First-principles data

When As4 Mg1 Zn5 in I41cd, #110 is calculated with r2SCAN+rVV10, the cell volume is 3293 Å³, the number of atoms in the cell is 160 and the volume per atom is 20.58 Å³.

We ran PET-OMAD-S+D3(BJ) (machine-learned potential) on Ga5P2As3 in R3m and found that its cell volume (hexagonal axes) is 629.5 Å³ and its number of formula units Z is 3.

We ran r2SCAN+D3 on cubic Laves phase NbCr2 and found that its cell volume (Z = 8) is 326.2 Å³.

When Co3Sn2S2 in R-3m is calculated with rev-vdW-DF2, the cell volume (hexagonal axes) is 324.9 Å³ and the number of formula units Z is 3.

We ran HSE06 on C2 S1 V4 Zn1 in P-6m2, #187 and found that its cell volume (8 atoms) is 90.67 Å³.

We ran r²SCAN on Co1 Ir2 Mg1 Sb3 Ta1 V1 in Pna21, #33 and found that its cell volume is 634.0 Å³, its number of formula units Z is 4 and its volume per atom is 17.61 Å³.

We ran MACE-MPA-0 (machine-learned potential) on Al1 Ru3 Sn1 Y1 in P63/mmc, #194 and found that its cell volume (12 atoms) is 218.0 Å³ and its volume per atom is 18.17 Å³.

We ran HSE06 on Ca1 O7 V5 in Cmcm, #63 and found that its cell volume is 534.0 Å³ and its number of formula units Z is 4.